DFT results

When Sr3Y8AgF32 in Cm is calculated with r2SCAN0 (remark: the magnetic order is undecided), the magnetic moment is 1.00 μB per formula unit.
When Ca9Ge5 in P63/m is calculated with DFT (r2SCAN), the magnetic moment is 0.00 μB per formula unit.
We ran DFT-PBEsol on monoclinic Ti-Zn-Al-Cd compound Ti6Zn4AlCd in C2/m (remark: doubtful; another spin order may be lower) and found that its magnetic moment is 1.02 μB per formula unit.
When beta-tungsten oxide (W10O29) is calculated with optB88-vdW, the magnetic moment is 0.00 μB per formula unit.
When triclinic platinum rhodium oxide (Pt3RhO5) in P1 is calculated with DFT (r2SCAN), the magnetic moment is 0.00 μB per formula unit.
When tetragonal Th-Os-Be compound ThOs2Be2 in I4/mmm is calculated with DFT-PBEsol, the magnetic moment is 0.00 μB per formula unit.
We ran DFT (r2SCAN) on trigonal Ni9SiSb2 in P-3m1 and found that its magnetic moment is 0.00 μB per formula unit.
When tetragonal titanium ruthenium aluminum silicide (Ti2Ru8AlSi5) in P4/mmm is calculated with DFT (r2SCAN), the magnetic moment is 0.00 μB per formula unit.
When trigonal sodium barium sulfide (Na2BaS2) in P-3m1 is calculated with r2SCAN+rVV10, the magnetic moment is 0.00 μB per formula unit.
When orthorhombic titanium niobium sulfide (TiNb3S6) in Cmc2_1 is calculated with DFT-PBEsol, the magnetic moment is 0.65 μB per formula unit.
When NdZnSbO in P4/nmm is calculated with hybrid DFT (HSE06) (remark: 4f moments left out), the magnetic moment is 0.00 μB per formula unit.
When tetragonal tungsten technetium silicide (W28Tc4Si7) in P4mm is calculated with DFT (r2SCAN), the magnetic moment is 0.00 μB per formula unit.
When hexagonal scandium vanadium nitride (Sc3VN4) in P6_3/mmc is calculated with DFT (r2SCAN), the magnetic moment is 0.00 μB per formula unit.
We ran r2SCAN+U on CsK2Mo3F12 in R-3m and found that its magnetic moment is 3.00 μB per formula unit.
We ran DFT (r2SCAN) on tetragonal lanthanum nickel arsenide (La2Ni3As4) in P-4m2 and found that its magnetic moment is 0.00 μB per formula unit.
We ran DFT (r2SCAN) on orthorhombic potassium oxalate in Pbam and found that its magnetic moment is 0.00 μB per formula unit.
We ran DFT-PBEsol on cubic Li-Cu-Be compound LiCuBe2 in Fm-3m and found that its magnetic moment is 0.00 μB per formula unit.
When monoclinic Au2GeP3 in P2/c is calculated with DFT (r2SCAN), the magnetic moment is 0.00 μB per formula unit.
We ran rev-vdW-DF2 on hexagonal iron rhodium germanide (FeRhGe) in P-62m and found that its magnetic moment is 2.81 μB per formula unit.
When cubic Mg-Co-Sn compound MgCo2Sn in Fm-3m is calculated with DFT (r2SCAN), the magnetic moment is 0.00 μB per formula unit.
We ran DFT (r2SCAN) on tetragonal triiron phosphide in I-4 and found that its magnetic moment is 7.0 μB per formula unit.
When rhombohedral lithium chlorate in R-3 is calculated with optB86b-vdW, the magnetic moment is 0.00 μB per formula unit.
We ran DFT-PBEsol on trigonal Fe-Co compound Fe3Co2 in P-3m1 (remark: another spin order may be lower) and found that its magnetic moment is 11.33 μB per formula unit.
When tetragonal strontium lanthanum manganese oxide (SrLa2MnO5) in I4/mcm is calculated with DFT (r2SCAN), the magnetic moment is 0.00 μB per formula unit.